Task: estimate the r2SCAN with HSE06 band edges result for O vacancy in cristobalite-type BAsO4 (I-4) (in the growth that favours it most) (remark: further charges may be stable).
Answer: formation energy with Fermi level in mid gap 1.25 eV

Q: What does r2SCAN with HSE06 band edges give for interstitial H (Hᵢ) in tetragonal perovskite O₃SnSr (Δμ at the growth limit of lowest defect ΔHf)?
A: The formation energy with Fermi level in mid gap is -0.03 eV.